With PET-OMat-S+D3(BJ) (machine-learned potential), we obtain for N4I3BrCl4 in P-1 a mean atomic volume of 30.8 Å^3/atom.

With r²SCAN-L, we obtain for Mn3Si4 in I4/mmm a mean atomic volume of 10.9 Å^3/atom.